MnNiZn2 (No. 139), pressure: 3 GPa; SevenNet-l3i5 (machine-learned potential); shear modulus (Hill average) 42.40 GPa; Young's modulus (Hill average) 116.5 GPa; elastic constant C11 199.1 GPa; elastic constant C12 141.2 GPa; elastic constant C13 140.7 GPa; elastic constant C33 158.5 GPa
C16H22Br6F2As2Sn (No. 2); PET-MAD-S 1.6+D3(BJ) (machine-learned potential); shear modulus (Hill average) 4.23 GPa; Young's modulus (Hill average) 11.04 GPa; Poisson's ratio (Hill average) 0.306